Calculated properties

With r2SCAN+rVV10, we obtain for trigonal LiBiSeI<sub>2</sub> (space group P3c1) an energy barrier for interlayer sliding of 1.24 meV/Å^2 and an energy barrier for interlayer sliding at the more resistant gap if two exist of 1.24 meV/Å^2.

Calculations on tetragonal Ca<sub>2</sub>CuO<sub>2</sub>Br<sub>2</sub> (space group P4/mnc) with r2SCAN+U+rVV10 yield an energy barrier for interlayer sliding of 0.43 meV/Å^2 and an energy barrier for interlayer sliding at the more resistant gap if two exist of 0.43 meV/Å^2.

Calculations on BO (space group R-3m) with rev-vdW-DF2 yield an energy barrier for interlayer sliding of 2.97 meV/Å^2 and an energy barrier for interlayer sliding at the more resistant gap if two exist of 2.97 meV/Å^2.

With r2SCAN+D4, we obtain for monoclinic SbTeSe (space group C2/m) an energy barrier for interlayer sliding of 1.61 meV/Å^2 and an energy barrier for interlayer sliding at the more resistant gap if two exist of 1.61 meV/Å^2.

With optB86b-vdW, we obtain for monoclinic ZrSe<sub>2</sub>S (space group P2<sub>1</sub>/m) an energy barrier for interlayer sliding of 1.99 meV/Å^2 and an energy barrier for interlayer sliding at the more resistant gap if two exist of 1.99 meV/Å^2.

With vdW-DF-cx, we obtain for hexagonal TaS<sub>2</sub> (space group P-62c) an energy barrier for interlayer sliding of 0.19 meV/Å^2 and an energy barrier for interlayer sliding at the more resistant gap if two exist of 0.19 meV/Å^2.

With vdW-DF3-opt2, we obtain for Ba2Zn (space group I4/mmm) an energy barrier for interlayer sliding of 8.50 meV/Å^2 and an energy barrier for interlayer sliding at the more resistant gap if two exist of 8.50 meV/Å^2.

Calculations on hexagonal TaTe<sub>2</sub> (space group P-62c) with r2SCAN+rVV10 yield an energy barrier for interlayer sliding of 0.43 meV/Å^2 and an energy barrier for interlayer sliding at the more resistant gap if two exist of 0.43 meV/Å^2.

Calculations on Ni11Ge2Se4 (space group P-4m2) with r2SCAN+rVV10 yield an energy barrier for interlayer sliding of 9.25 meV/Å^2 and an energy barrier for interlayer sliding at the more resistant gap if two exist of 9.25 meV/Å^2.

With r2SCAN+D4, we obtain for trigonal Bi<sub>2</sub>Te<sub>3</sub> (space group P-31c) an energy barrier for interlayer sliding of 0.48 meV/Å^2 and an energy barrier for interlayer sliding at the more resistant gap if two exist of 0.48 meV/Å^2.

With r2SCAN+rVV10, we obtain for Ta2VSe6 (space group C2/m) an energy barrier for interlayer sliding of 2.52 meV/Å^2 and an energy barrier for interlayer sliding at the more resistant gap if two exist of 2.52 meV/Å^2.

With r2SCAN+D4, we obtain for trigonal HgSbP (space group P3m1) an energy barrier for interlayer sliding of 2.32 meV/Å^2 and an energy barrier for interlayer sliding at the more resistant gap if two exist of 2.32 meV/Å^2.

With r2SCAN+rVV10, we obtain for 1T-TiSeS an energy barrier for interlayer sliding of 3.02 meV/Å^2 and an energy barrier for interlayer sliding at the more resistant gap if two exist of 3.02 meV/Å^2.

Calculations on YSBr (space group Pmmn) with r2SCAN+rVV10 yield an energy barrier for interlayer sliding of 5.66 meV/Å^2.